Calculated properties

Compound	Space group	Case	Theory	Result	observed
Rb2YScTe4	P2/m	Sc_Y, in the growth regime where the defect forms most readily	r2SCAN+rVV10 with HSE06 band edges	formation energy at the VBM for charge state 0 -0.04 eV	-
Sc4O5	I4/m	neutral O vacancy (5-fold site), 36-atom cell	r2SCAN meta-GGA	mean radial shift ⟨Δr⟩ of the defect's first neighbours (negative if inward) 0.028 angstrom; max. displacement of host atoms 0.074 angstrom	-
AgCuZrSe3	P21/m	-	r2SCAN meta-GGA	energy above the convex hull 24 meV per atom; atomisation energy per atom 4.19 eV atom⁻¹; D_calc 6.32 g/cm3	-
uranium(IV) oxide (UO2)	Fm-3m	-	rVV10	ΔE_f -3.60 eV atom⁻¹	formation enthalpy -270 kcal/mol (298 K)
ZrCo2RuB	P4/mmm	99Ru Mössbauer effect	r2SCAN meta-GGA	isomeric shift of ruthenium referred to Ru metal -0.12 mm/s; electric quadrupole interaction parameter eQV_zz for ruthenium -0.70 mm/s; V_zz(Ru) -8.97 ×10²¹ V/m²; asymmetry parameter of the electric field gradient at Ru 0.00	-
Hf2AlSi	P2_1/m	-	r2SCAN meta-GGA	volume per atom 18.0 Å3/atom	-
monoclinic ScAl3N4 (010) [wurtzite (11-20)]/tetragonal CuInSe2 (103) junction	-	-	r2SCAN+rVV10 with HSE06 band edges	barrier height for holes going from ScAl3N4 to CuInSe2 -1.41 eV; barrier height for electrons going from CuInSe2 to ScAl3N4 2.89 eV	-
RbAs	P2_12_12_1	-	r2SCAN and r2SCAN+rVV10	clamped-ion dielectric permittivity ε(∞) 6.43; ε_ion 3.38; optical index n 2.53; birefringence δ 0.810; sub-bandgap reflectance 0.189; electronic polarizability 10.4 Å³ per formula unit	-